Simulation summary

GGA-PBEsol predicts that CsRbAu₂I₂F₄ (Cm, No. 8) has a unit-cell volume (20 atoms) of 595.3 Å³ and a volume per atom of 29.77 Å³.
r2SCAN+D4 predicts that Be2BiBr (P3m1) has a unit-cell volume (4 atoms) of 100.4 Å³.
r²SCAN gives KVN₂ (Pbca, No. 61) a unit-cell volume of 1006 Å³, a number of atoms in the cell of 64 and a volume per atom of 15.72 Å³.
PBE+U predicts that CaZnSi₂O₆ clinopyroxene has a unit-cell volume (40 atoms) of 457.7 Å³.
r2SCAN+rVV10 gives SrP (P6̄2m, No. 189) a unit-cell volume of 337.6 Å³, a number of atoms in the cell of 12 and a volume per atom of 28.13 Å³.
r²SCAN gives KLaSiS₄ (P2₁, No. 4) a unit-cell volume (Z = 2) of 368.2 Å³ and a volume per atom of 26.30 Å³.
r²SCAN gives SrCuSi (P-6m2) a unit-cell volume (Z = 1) of 67.74 Å³.
PET-MAD-S 1.6+D3(BJ) (machine-learned potential) predicts that CaAlAsO (P6₃mc, No. 186) has a unit-cell volume (Z = 2) of 145.4 Å³ and a volume per atom of 18.17 Å³.
PET-OMAD-S (machine-learned potential) gives Ga₃AlSbP₃ (Pm, No. 6) a unit-cell volume of 176.2 Å³ and a number of formula units Z of 1.
HSE predicts that Zr₂CSi (P6₃/mmc, No. 194) has a unit-cell volume of 127.9 Å³ and a number of atoms in the cell of 8.
r2SCAN+rVV10 gives KLi₂AgBr₄ (I4̄2m, No. 121) a unit-cell volume of 487.0 Å³, a number of formula units Z of 2 and a volume per atom of 30.44 Å³.
r2SCAN+D3(BJ)-ATM gives ReMoS3Te (P3m1) a unit-cell volume (Z = 1) of 116.3 Å³.